First-principles data

| Formula | Symmetry | Functional | Result |
|---|---|---|---|
| Ca2Au2PSb | P3m1 | WC | unit cell volume 133.2 Å³; number of formula units Z 1 |
| intermetallic KNa2Bi | Pnma | r²SCAN+rVV10 | unit cell volume (Z = 4) 561.4 Å³ |
| Mg4Cd4S7Se | P3m1 | PBEsol | unit cell volume 385.6 Å³; number of formula units Z 1 |
| BaLuCuS3 | Cmcm | r2SCAN | unit cell volume (Z = 4) 538.4 Å³ |
| HfTe2 | P-3m1 | LDA | unit cell volume (3 atoms) 82.36 Å³ |
| intermetallic NpNi2Sn2 | I4/mmm | r2SCAN | unit cell volume 200.8 Å³; number of formula units Z 2 |
| intermetallic W2CuNi | P4/mmm | LDA | unit cell volume (Z = 1) 51.84 Å³ |
| tungsten trioxide | Pm-3m | BLYP | unit cell volume 57.31 Å³; number of atoms in the cell 4 |